Computed values

compound, space group, case, method, result
CuAlGeS4, I-4, at 300 K, r²SCAN, cubic anharmonicity of the forces at classical thermal amplitudes as a percentage of the harmonic term 18; percentage share of four-phonon interactions in the scattering of heat-conducting phonons 11; percentage of lattice thermal conductivity from wave-like tunnelling 1
strontium tellurate (SrTeO4), Pbcn, at 600 K, r²SCAN, cubic anharmonicity of the forces at classical thermal amplitudes as a percentage of the harmonic term 18; percentage share of four-phonon interactions in the scattering of heat-conducting phonons 12; percentage of lattice thermal conductivity from wave-like tunnelling 19
SrHgO2, R-3m, at 300 K, r²SCAN, cubic anharmonicity of the forces at classical thermal amplitudes as a percentage of the harmonic term 20; percentage share of four-phonon interactions in the scattering of heat-conducting phonons 9; percentage of lattice thermal conductivity from wave-like tunnelling 1
ZnGa2Se2S2, C2, at 300 K, r²SCAN, cubic anharmonicity of the forces at classical thermal amplitudes as a percentage of the harmonic term 17; percentage share of four-phonon interactions in the scattering of heat-conducting phonons 7; percentage of lattice thermal conductivity from wave-like tunnelling 1
CuInGeS4, I-4, at 300 K, r²SCAN, cubic anharmonicity of the forces at classical thermal amplitudes as a percentage of the harmonic term 19; percentage share of four-phonon interactions in the scattering of heat-conducting phonons 18; percentage of lattice thermal conductivity from wave-like tunnelling 1
BaSm2O4, Pnma, at 600 K, r²SCAN, cubic anharmonicity of the forces at classical thermal amplitudes as a percentage of the harmonic term 23; percentage share of four-phonon interactions in the scattering of heat-conducting phonons 13; percentage of lattice thermal conductivity from wave-like tunnelling 26
InAsO3, R3m, at 600 K, r²SCAN, cubic anharmonicity of the forces at classical thermal amplitudes as a percentage of the harmonic term 21; percentage share of four-phonon interactions in the scattering of heat-conducting phonons 23; percentage of lattice thermal conductivity from wave-like tunnelling 8
BiScIn2O6, R3, at 300 K, r²SCAN, cubic anharmonicity of the forces at classical thermal amplitudes as a percentage of the harmonic term 16; percentage share of four-phonon interactions in the scattering of heat-conducting phonons 7; percentage of lattice thermal conductivity from wave-like tunnelling 10
TbB3O6, Pbcn, at 300 K, r²SCAN, cubic anharmonicity of the forces at classical thermal amplitudes as a percentage of the harmonic term 12; percentage share of four-phonon interactions in the scattering of heat-conducting phonons 7; percentage of lattice thermal conductivity from wave-like tunnelling 9
Bi3O4Cl, C2/c, at 300 K, r²SCAN, cubic anharmonicity of the forces at classical thermal amplitudes as a percentage of the harmonic term 16; percentage share of four-phonon interactions in the scattering of heat-conducting phonons 11; percentage of lattice thermal conductivity from wave-like tunnelling 23
ordered Mg0.25Cd0.75Te, P-43m, at 300 K, r2SCAN+rVV10, cubic anharmonicity of the forces at classical thermal amplitudes as a percentage of the harmonic term 23; percentage share of four-phonon interactions in the scattering of heat-conducting phonons 30; percentage of lattice thermal conductivity from wave-like tunnelling 2
CdUO4, Cmmm, at 300 K, r²SCAN, cubic anharmonicity of the forces at classical thermal amplitudes as a percentage of the harmonic term 15; percentage share of four-phonon interactions in the scattering of heat-conducting phonons 9; percentage of lattice thermal conductivity from wave-like tunnelling 3
paracostibite cobalt sulfoantimonide, -, at 600 K, r²SCAN, cubic anharmonicity of the forces at classical thermal amplitudes as a percentage of the harmonic term 19; percentage share of four-phonon interactions in the scattering of heat-conducting phonons 4; percentage of lattice thermal conductivity from wave-like tunnelling 2
Ba6ZnRu2O12, C2/m, at 300 K, r²SCAN, cubic anharmonicity of the forces at classical thermal amplitudes as a percentage of the harmonic term 17; percentage share of four-phonon interactions in the scattering of heat-conducting phonons 7
MnV4Se8, F-43m, at 600 K, r²SCAN, cubic anharmonicity of the forces at classical thermal amplitudes as a percentage of the harmonic term 24; percentage share of four-phonon interactions in the scattering of heat-conducting phonons 7; percentage of lattice thermal conductivity from wave-like tunnelling 4
cobalt monosulfide (CoS), C2/m, at 300 K, r2SCAN+rVV10, cubic anharmonicity of the forces at classical thermal amplitudes as a percentage of the harmonic term 23; percentage share of four-phonon interactions in the scattering of heat-conducting phonons 7; percentage of lattice thermal conductivity from wave-like tunnelling 1
TaVO5, P4/n, at 600 K, r²SCAN, cubic anharmonicity of the forces at classical thermal amplitudes as a percentage of the harmonic term 20; percentage share of four-phonon interactions in the scattering of heat-conducting phonons 19; percentage of lattice thermal conductivity from wave-like tunnelling 20
niobium subcarbide (Nb2C), P-3m1, at 600 K, r²SCAN, cubic anharmonicity of the forces at classical thermal amplitudes as a percentage of the harmonic term 16; percentage share of four-phonon interactions in the scattering of heat-conducting phonons 18; percentage of lattice thermal conductivity from wave-like tunnelling 0.00
CaZn2N2, P-3m1, at 300 K, r²SCAN, cubic anharmonicity of the forces at classical thermal amplitudes as a percentage of the harmonic term 19; percentage share of four-phonon interactions in the scattering of heat-conducting phonons 7; percentage of lattice thermal conductivity from wave-like tunnelling 3
lithium dihydrogen phosphite (LiH2PO3), Pna2_1, at 300 K, r²SCAN, cubic anharmonicity of the forces at classical thermal amplitudes as a percentage of the harmonic term 16
Er3BeCrS7, P63, at 300 K, r²SCAN, cubic anharmonicity of the forces at classical thermal amplitudes as a percentage of the harmonic term 17; percentage share of four-phonon interactions in the scattering of heat-conducting phonons 7; percentage of lattice thermal conductivity from wave-like tunnelling 13
Rb2Cu2TiS4, P4_2/mcm, at 600 K, r²SCAN, cubic anharmonicity of the forces at classical thermal amplitudes as a percentage of the harmonic term 30; percentage share of four-phonon interactions in the scattering of heat-conducting phonons 23; percentage of lattice thermal conductivity from wave-like tunnelling 17
Lu2MgSe4, Fd-3m, at 600 K, r2SCAN+rVV10, cubic anharmonicity of the forces at classical thermal amplitudes as a percentage of the harmonic term 28; percentage share of four-phonon interactions in the scattering of heat-conducting phonons 19; percentage of lattice thermal conductivity from wave-like tunnelling 8
MnNbO3, P-1, at 600 K, r2SCAN+U, cubic anharmonicity of the forces at classical thermal amplitudes as a percentage of the harmonic term 22; percentage share of four-phonon interactions in the scattering of heat-conducting phonons 12; percentage of lattice thermal conductivity from wave-like tunnelling 15